Simulation summary

Task: estimate the r²SCAN result for Ca2Cu4GeSi3 (P-4m2).
Answer: volume per atom 16 Å³ per atom

Task: estimate the r²SCAN result for Ag7Sn (Fm-3m) (ε_biax = +1% in the (111) plane).
Answer: volume per atom 18 Å³ per atom

Q: What does r²SCAN give for Pd3Ag2AuO6 (P2/m)?
A: The volume per atom is 14 Å³ per atom.

Q: What does GGA-PBEsol give for Sc2InTe (P63/mmc)?
A: The volume per atom is 25 Å³ per atom.

Task: estimate the rVV10 result for PbSH2 (Cm).
Answer: volume per atom 21 Å³ per atom

Q: What does vdW-DF3-opt1 give for TlAsTe2 (R3m)?
A: The volume per atom is 30 Å³ per atom.

Q: What does r²SCAN give for a disordered solid solution of ZnGeAs1.786P0.214 (I-42d)?
A: The volume per atom is 22 Å³ per atom.

Q: What does r²SCAN give for B2 titanium aluminide?
A: The volume per atom is 16 Å³ per atom.

Q: What does r²SCAN give for AuZnSb2 (Cm)?
A: The volume per atom is 23 Å³ per atom.

Task: estimate the r²SCAN result for CaPtSiGe2 (I4mm) (ε_biax = -1.2% in the (110) plane).
Answer: volume per atom 19 Å³ per atom

Q: What does r²SCAN give for Cs3RuF7 (P4/mbm)?
A: The volume per atom is 20 Å³ per atom.

Task: estimate the r²SCAN result for Si7Ge2Sn5 (R3m) (ε_biax = -0.8% in the (10-10) plane).
Answer: volume per atom 25 Å³ per atom

Q: What does GGA-PBEsol give for NiSi2P3 (Cm)?
A: The volume per atom is 17 Å³ per atom.

Task: estimate the HSE result for LaInTeSe (Pm).
Answer: volume per atom 29 Å³ per atom

Task: estimate the r²SCAN result for Sc6IrPd5 (Cmmm).
Answer: volume per atom 18 Å³ per atom

Task: estimate the HSE result for IrRhCdPb (F-43m).
Answer: volume per atom 17 Å³ per atom

Task: estimate the HSE result for BaMgO2 (P3121).
Answer: volume per atom 17 Å³ per atom

Q: What does r²SCAN give for Y3Cu4Ge4 (Immm)?
A: The volume per atom is 18 Å³ per atom.

Q: What does PET-OMAD-S (machine-learned potential) give for NaLiBe2Sb2 (P-3m1)?
A: The volume per atom is 19 Å³ per atom.

Task: estimate the r²SCAN result for Ag2CuAuSb2 (P-4m2).
Answer: volume per atom 20 Å³ per atom

Task: estimate the r²SCAN result for Al2Ga2Se3S2 (Cm).
Answer: volume per atom 20 Å³ per atom

Task: estimate the r²SCAN result for Y5Pt2 (C2/c).
Answer: volume per atom 27 Å³ per atom

Q: What does MACE-MPA-0 (machine-learned potential) give for Ag2InGaSeTe3 (P1) (at 4 GPa)?
A: The volume per atom is 29 Å³ per atom.

Task: estimate the r2SCAN+D3(BJ) result for scandium dioxide (P-1) (uniaxial strain ε = +2% along [001]).
Answer: volume per atom 11 Å³ per atom

Q: What does r²SCAN give for ZnBe2S3 (Fdd2)?
A: The volume per atom is 16 Å³ per atom.

Q: What does r²SCAN give for Mg5HgS4Se2 (P3m1)?
A: The volume per atom is 24 Å³ per atom.

Q: What does r²SCAN give for Li4PdSbO6 (C2)?
A: The volume per atom is 10 Å³ per atom.

Q: What does PET-OMat-S (machine-learned potential) give for LaCoSn6 (P4/mmm)?
A: The volume per atom is 27 Å³ per atom.

Task: estimate the r²SCAN result for Y3Hf3TaN8 (R-3m).
Answer: volume per atom 13 Å³ per atom

Task: estimate the r²SCAN result for Ca2Co2P2N (C2/m).
Answer: volume per atom 15 Å³ per atom

Task: estimate the HISS result for CaAl2PtPb (Fmm2).
Answer: volume per atom 22 Å³ per atom

Q: What does GGA-PBEsol give for Cu2Sc2S3Te (C2)?
A: The volume per atom is 19 Å³ per atom.